Simulation summary

AcAsO (space group Cmcm, No. 63) | DFT-r2SCAN | E_hull: 0.0 meV atom⁻¹ | E_coh per atom: 5.60 eV/atom | density of states at the Fermi level: 0.18 per eV per atom | γ_band: 1.26 mJ/(mol K²) | density: 7.93 g cm⁻³ | formation energy with SOC: -2.516 eV/atom
Cr₃CoB₃ (space group Cmcm, No. 63) | DFT-r2SCAN | E_hull: 53 meV atom⁻¹ | E_coh per atom: 5.13 eV/atom | density of states at the Fermi level: 0.50 per eV per atom | γ_band: 8.26 mJ/(mol K²) | density: 6.76 g cm⁻³
BaCaNi (space group C2/m, No. 12) | r2SCAN+rVV10 | E_hull: 88 meV atom⁻¹ | E_coh per atom: 3.09 eV/atom | density of states at the Fermi level: 0.79 per eV per atom | γ_band: 5.61 mJ/(mol K²) | density: 3.77 g cm⁻³
LuPdZn (space group P6̄2m, No. 189) | DFT-r2SCAN | E_hull: 15 meV atom⁻¹ | E_coh per atom: 4.05 eV/atom | density of states at the Fermi level: 0.66 per eV per atom | γ_band: 4.68 mJ/(mol K²) | density: 10.35 g cm⁻³
ScPt₃Zn₂ (space group P4/mmm, No. 123) | DFT-r2SCAN | E_hull: 69 meV atom⁻¹ | E_coh per atom: 4.85 eV/atom | density of states at the Fermi level: 0.30 per eV per atom | γ_band: 4.20 mJ/(mol K²) | density: 13.92 g cm⁻³ | formation energy with SOC: -0.819 eV/atom
amorphous Ge5Te64Se31 | r2SCAN+rVV10 (remark: a learned potential made the glass) | phonon entropy at 300 K: 5.88 k_B per atom | energy of zero-point motion: 19.2 meV atom⁻¹
Hf₂Co₃Pt₃ (space group Pmmm, No. 47) | DFT-r2SCAN | E_hull: 60 meV atom⁻¹ | E_coh per atom: 6.18 eV/atom | density of states at the Fermi level: 0.29 per eV per atom | γ_band: 5.52 mJ/(mol K²) | density: 16.02 g cm⁻³ | formation energy with SOC: -0.684 eV/atom
HfIr₂Zn (space group Fm3̄m, No. 225) | DFT-r2SCAN | E_hull: 0.0 meV atom⁻¹ | E_coh per atom: 6.32 eV/atom | density of states at the Fermi level: 0.08 per eV per atom | γ_band: 0.72 mJ/(mol K²) | density: 16.94 g cm⁻³ | formation energy with SOC: -0.792 eV/atom
U₂RhC₂ (space group I4/mmm, No. 139) | DFT-r2SCAN | heat capacity at constant volume (50 K): 35.5 J/(mol K) | heat capacity at constant volume (100 K): 65.0 J/(mol K) | heat capacity at constant volume (200 K): 94.5 J/(mol K) | heat capacity at constant volume (298 K): 108.0 J/(mol K) | heat capacity at constant volume (600 K): 120.0 J/(mol K) | heat capacity at constant volume (1000 K): 123.0 J/(mol K)
Ni₂GaO₄ (space group Fd3̄m, No. 227) | r2SCAN, quasi-harmonic to first order, at constant pressure, with the electrons' part, if any | C_P (r²SCAN, T = 300 K): 140.0 J/(mol K)
IrRhZnGa (space group F4̄3m, No. 216) | PBEsol+DMFT | Sommerfeld parameter γ: 2.504 mJ/(mol K²)
Ir2PtNi (space group Pmmm) | PBEsol+DMFT | Sommerfeld parameter γ: 12.304 mJ/(mol K²)
Ca₂Pd₄As₃ (space group I4̄m2, No. 119) | r2SCAN, harmonic | r2SCAN first phonon gap ω_top/ω_bottom (no gap = 1): 1 | zero-point energy (r2SCAN): 26.4 meV atom⁻¹ | entropy of lattice vibrations at 298 K at the r2SCAN level: 344.7 J/(mol K)
GaAl3 (space group I4/mmm) | DFT-r2SCAN | E_hull: 54 meV atom⁻¹ | E_coh per atom: 3.35 eV/atom | density of states at the Fermi level: 0.37 per eV per atom | γ_band: 3.44 mJ/(mol K²) | density: 3.87 g cm⁻³
BeW₆O₁₂ (space group R3, No. 146) | r2SCAN, quasi-harmonic to first order, at constant pressure, with the electrons' part, if any | C_P (r²SCAN, T = 300 K): 342 J/(mol K)
Au₂ZnGa₂ (space group P6₃/mmc, No. 194) | DFT-r2SCAN | E_hull: 37 meV atom⁻¹ | E_coh per atom: 2.99 eV/atom | density of states at the Fermi level: 0.32 per eV per atom | γ_band: 3.80 mJ/(mol K²) | density: 10.71 g cm⁻³ | formation energy with SOC: -0.215 eV/atom